r2SCAN run on monoclinic La3YSc4O12 in #6 (remark: signs depend on the cell's orientation) finished: optical-phonon contribution to the Pockels tensor element r62 = 0.50 pm/V, optical-phonon contribution to the Pockels tensor element r33 = 0.47 pm/V, optical-phonon contribution to the Pockels tensor element r11 = -0.30 pm/V, optical-phonon contribution to the Pockels tensor element r23 = -0.39 pm/V, optical-phonon contribution to the Pockels tensor element r42 = 0.34 pm/V, optical-phonon contribution to the Pockels tensor element r13 = -0.19 pm/V
r2SCAN run on layered perovskite Ca3Ti2O7 (remark: signs depend on the cell's orientation) finished: optical-phonon contribution to the Pockels tensor element r33 = 33.1 pm/V, optical-phonon contribution to the Pockels tensor element r23 = 17.0 pm/V, optical-phonon contribution to the Pockels tensor element r42 = 16.7 pm/V, optical-phonon contribution to the Pockels tensor element r13 = 9.18 pm/V, optical-phonon contribution to the Pockels tensor element r51 = 1.36 pm/V
r²SCAN and r²SCAN+rVV10 run on tetragonal In2SeS2 in #109 (remark: signs depend on the cell's orientation) finished: optical-phonon contribution to the Pockels tensor element r33 = -0.62 pm/V, optical-phonon contribution to the Pockels tensor element r51 = -1.27 pm/V, optical-phonon contribution to the Pockels tensor element r13 = -0.09 pm/V
r2SCAN run on trigonal Pb3Zn3(TeO6)(PO4)2 in #150 (remark: signs depend on the cell's orientation) finished: optical-phonon contribution to the Pockels tensor element r11 = 7.47 pm/V, optical-phonon contribution to the Pockels tensor element r41 = 0.76 pm/V
r2SCAN run on tetragonal Cu2ZnSiSe4 in #82 (remark: signs depend on the cell's orientation) finished: optical-phonon contribution to the Pockels tensor element r41 = 0.50 pm/V, optical-phonon contribution to the Pockels tensor element r63 = 0.29 pm/V, optical-phonon contribution to the Pockels tensor element r51 = 0.08 pm/V, optical-phonon contribution to the Pockels tensor element r13 = -0.17 pm/V
r2SCAN run on O-form P2O5 (remark: signs depend on the cell's orientation) finished: optical-phonon contribution to the Pockels tensor element r42 = -1.24 pm/V, optical-phonon contribution to the Pockels tensor element r51 = -1.07 pm/V, optical-phonon contribution to the Pockels tensor element r33 = -0.44 pm/V, optical-phonon contribution to the Pockels tensor element r13 = 0.37 pm/V, optical-phonon contribution to the Pockels tensor element r23 = 0.18 pm/V
r2SCAN run on trigonal CuScS2 in #156 (remark: signs depend on the cell's orientation) finished: optical-phonon contribution to the Pockels tensor element r33 = -0.54 pm/V, optical-phonon contribution to the Pockels tensor element r51 = -0.32 pm/V, optical-phonon contribution to the Pockels tensor element r22 = 0.58 pm/V, optical-phonon contribution to the Pockels tensor element r13 = -0.94 pm/V
r2SCAN run on trigonal ZnGeTeO6 in #149 (remark: signs depend on the cell's orientation) finished: optical-phonon contribution to the Pockels tensor element r22 = 0.28 pm/V, optical-phonon contribution to the Pockels tensor element r41 = 0.21 pm/V
r2SCAN run on hexagonal PrP3O9·3H2O in #174 (remark: signs depend on the cell's orientation) finished: optical-phonon contribution to the Pockels tensor element r22 = 0.62 pm/V, optical-phonon contribution to the Pockels tensor element r11 = 0.34 pm/V
r2SCAN run on trigonal LaAlWO6 in #149 (remark: signs depend on the cell's orientation) finished: optical-phonon contribution to the Pockels tensor element r22 = 5.14 pm/V, optical-phonon contribution to the Pockels tensor element r41 = -0.22 pm/V
r2SCAN run on hexagonal Ba3MgTiWO9 in #186 (remark: signs depend on the cell's orientation) finished: optical-phonon contribution to the Pockels tensor element r33 = 1.24 pm/V, optical-phonon contribution to the Pockels tensor element r13 = 0.41 pm/V, optical-phonon contribution to the Pockels tensor element r51 = -0.03 pm/V
r2SCAN run on tetragonal Y2TiMoO8 in #82 (remark: signs depend on the cell's orientation) finished: optical-phonon contribution to the Pockels tensor element r41 = -2.75 pm/V, optical-phonon contribution to the Pockels tensor element r63 = -1.59 pm/V, optical-phonon contribution to the Pockels tensor element r13 = -1.20 pm/V, optical-phonon contribution to the Pockels tensor element r51 = -0.61 pm/V
r2SCAN run on hexagonal Rb2ThF6 in #189 (remark: signs depend on the cell's orientation) finished: optical-phonon contribution to the Pockels tensor element r11 = 0.75 pm/V
r2SCAN run on Ba3Sc2Ge4O14 in C2 (remark: signs depend on the cell's orientation) finished: optical-phonon contribution to the Pockels tensor element r63 = -1.41 pm/V, optical-phonon contribution to the Pockels tensor element r52 = -1.34 pm/V, optical-phonon contribution to the Pockels tensor element r22 = -0.97 pm/V, optical-phonon contribution to the Pockels tensor element r12 = 0.85 pm/V, optical-phonon contribution to the Pockels tensor element r43 = 0.84 pm/V, optical-phonon contribution to the Pockels tensor element r32 = 0.40 pm/V
r2SCAN run on hexagonal YScO3 in #185 (remark: signs depend on the cell's orientation) finished: optical-phonon contribution to the Pockels tensor element r33 = -1.47 pm/V, optical-phonon contribution to the Pockels tensor element r13 = 0.46 pm/V, optical-phonon contribution to the Pockels tensor element r51 = 0.35 pm/V
r2SCAN run on tetragonal LaYS2F2 in #99 (remark: signs depend on the cell's orientation) finished: optical-phonon contribution to the Pockels tensor element r33 = 0.15 pm/V, optical-phonon contribution to the Pockels tensor element r51 = 0.37 pm/V, optical-phonon contribution to the Pockels tensor element r13 = 0.25 pm/V
r2SCAN run on orthorhombic Y2MgS4 in #36 (remark: signs depend on the cell's orientation) finished: optical-phonon contribution to the Pockels tensor element r13 = -1.95 pm/V, optical-phonon contribution to the Pockels tensor element r33 = 1.35 pm/V, optical-phonon contribution to the Pockels tensor element r51 = -0.28 pm/V, optical-phonon contribution to the Pockels tensor element r42 = 0.23 pm/V, optical-phonon contribution to the Pockels tensor element r23 = -0.13 pm/V
r²SCAN and r²SCAN+rVV10 run on tetragonal SrLa2Se4 in #122 (remark: signs depend on the cell's orientation) finished: optical-phonon contribution to the Pockels tensor element r41 = -0.50 pm/V, optical-phonon contribution to the Pockels tensor element r63 = 0.08 pm/V